First-principles data

Formula	Space group	Method	Result
Ba3SrSe3Te	Immm	r2SCAN	volume of the conventional unit cell 594.6 Å³; number of formula units Z 2
B1 columbium carbide	-	r²SCAN+D3(BJ)	volume of the unit cell (8 atoms) 89.07 Å³